Calculated properties

Within PET-OMat-S (machine-learned potential), Y2Zn2Pb (P4/mbm, No. 127) is found to have a unit cell volume of 236.6 Å³ and a number of formula units Z of 2.